[r2SCAN] Sm3Mg2Al (P-3m1, no. 164), (01-14) facet: specific surface energy = 1.10 J/m^2
[MACE-MPA-0 (machine-learned potential)] Ag4Pd4Ge (I4/mmm, no. 139): lowest ω_opt(Γ) (< 0 if imaginary) = 72.34 cm⁻¹
[rVV10] MgV2O2F8 (C2/m), sheet, 3 layers: cleavage energy = 0.18 J/m^2
[r²SCAN+rVV10] Ba2U3S8 (C2/m, no. 12): ⟨q_Bader⟩(Ba) = 1.54 e, ⟨q_Bader⟩(U) = 2.11 e, ⟨q_Bader⟩(S) = -1.18 e